Calculated properties

## YbCuO$_{2}$ (P4/mmm, No. 123), along: 0 0 1
DFT (r2SCAN) results
ideal tensile strength along c: 37.4 GPa
tensile strain at the peak stress: 44 %